O8Sr3Ta2 (space group I4_1/a, No. 88) by HSE06 -> unit cell volume (104 atoms) 1507 Å³, volume per atom 14.49 Å³
ordered In0.5Al0.5Se (space group Cc, No. 9) by LDA (remark: doubtful: it relaxed to a cell whose proportions differ from the given one's by over 8%) -> unit cell volume (16 atoms) 402.8 Å³
galena (lead sulfide) by PBE -> unit cell volume (Z = 4) 216.6 Å³
AsMnPt (space group F-43m, No. 216) by PBEsol -> unit cell volume (12 atoms) 207.9 Å³